Formula & Space group & Functional & Surface energy γ [J/m2] \\
\hline
PbSnGe₂Te₄(201) surface & Cm & r2SCAN+rVV10 & 0.39 \\